Computed values

PBEsol+D3(BJ) predicts that Cu3OI in Pm-3m, #221 has a unit cell volume of 69.78 Å³ and a number of formula units Z of 1. MACE-MPA-0 (machine-learned potential) gives Ir5Rh4 in I4/mmm, #139 a unit cell volume of 256.3 Å³ and a number of atoms in the cell of 18. r2SCAN+rVV10 predicts that Na4MoO4Te in P-42m, #111 has a unit cell volume of 224.3 Å³ and a number of formula units Z of 1. GGA-PBEsol gives HfZr2SiO8 in Immm, #71 a unit cell volume (Z = 2) of 273.2 Å³. r²SCAN gives Pb5Ge2Sn3 in Imm2, #44 a unit cell volume of 717.6 Å³, a number of formula units Z of 2 and a volume per atom of 35.88 Å³. r²SCAN predicts that Sc2Au2Pb in P4/mbm, #127 has a unit cell volume (10 atoms) of 210.1 Å³. r²SCAN predicts that NbW2CN2 in P3m1 has a unit cell volume (Z = 1) of 63.13 Å³. HSE predicts that NbTi2SiC4 in P3m1, #156 has a unit cell volume (Z = 1) of 100.0 Å³. PET-OMAD-S (machine-learned potential) gives yttrium scandate in R3c, #161 a unit cell volume (hexagonal axes, Z = 6) of 378.9 Å³. r²SCAN gives Zn8Se7S in F-43m, #216 a unit cell volume of 1429 Å³ and a number of atoms in the cell of 64. GGA-PBEsol predicts that fcc gold has a unit cell volume of 67.83 Å³, a number of atoms in the cell of 4 and a volume per atom of 16.96 Å³. GGA-PBEsol predicts that Mg3Zn5O8 in P3m1, #156 has a unit cell volume of 189.1 Å³, a number of formula units Z of 1 and a volume per atom of 11.82 Å³. SevenNet-0 (machine-learned potential) predicts that KScCuO3 in Imm2, #44 has a unit cell volume of 151.5 Å³ and a number of formula units Z of 2. r2SCAN+rVV10 gives BaCaZnSe3 in Cmcm, #63 a unit cell volume of 647.8 Å³ and a number of atoms in the cell of 24. r²SCAN gives IrAu2Sn6 in Immm, #71 a unit cell volume of 429.3 Å³ and a number of formula units Z of 2. GGA-PBEsol predicts that AlB3P4 in Cm has a unit cell volume of 217.0 Å³, a number of formula units Z of 2 and a volume per atom of 13.56 Å³. r²SCAN predicts that La3RuGe2 in Pnma, #62 has a unit cell volume (Z = 4) of 638.4 Å³ and a volume per atom of 26.60 Å³. r2SCAN+rVV10 gives Ag2ZnSiSe4 in Pc, #7 a unit cell volume (16 atoms) of 380.6 Å³. MS2 gives antiperovskite Mn3HgN in Pm-3m (remark: not the ground state) a unit cell volume of 64.89 Å³ and a number of formula units Z of 1. optB88-vdW predicts that rock-salt lutetium nitride has a unit cell volume of 106.9 Å³ and a number of atoms in the cell of 8. PBE+U gives Ba5Mg4Eu4 in I4/m, #87 a unit cell volume of 1212 Å³ and a number of atoms in the cell of 26. r²SCAN gives Ca2TaIr4Si3 in P-4m2, #115 a unit cell volume of 174.9 Å³ and a number of atoms in the cell of 10. PET-OMAD-S (machine-learned potential) gives MgZn3O4 in P-43m, #215 a unit cell volume of 94.61 Å³, a number of formula units Z of 1 and a volume per atom of 11.83 Å³. r²SCAN gives Mg5In in R32, #155 a unit cell volume (hexagonal axes, Z = 3) of 404.8 Å³ and a volume per atom of 22.49 Å³. r²SCAN predicts that Ir2Pt7B in P-6m2, #187 has a unit cell volume (10 atoms) of 142.7 Å³. r²SCAN gives Ta36AuSi17C18 in P-6m2, #187 a unit cell volume (72 atoms) of 992.2 Å³. MACE-MPA-0 (machine-learned potential) gives TiVO4 in Pmn21, #31 a unit cell volume of 126.6 Å³ and a number of atoms in the cell of 12. HSE gives Ti2Zn in P63/mmc (remark: doubtful: a missing or small moment may come from starting with too little spin, or none) a unit cell volume of 96.36 Å³, a number of atoms in the cell of 6 and a volume per atom of 16.06 Å³. GGA-PBEsol gives Ta2Ni2GeSi in Pmc21, #26 a unit cell volume (12 atoms) of 161.8 Å³. r²SCAN gives Sc5RuAg4 in P4/mmm, #123 a unit cell volume of 191.3 Å³ and a number of atoms in the cell of 10. HSE12 gives mercury indium selenide in P-42m, #111 a unit cell volume of 205.4 Å³, a number of atoms in the cell of 7 and a volume per atom of 29.35 Å³. HSE predicts that hexagonal praseodymium(III) oxide has a unit cell volume (Z = 1) of 79.50 Å³ and a volume per atom of 15.90 Å³.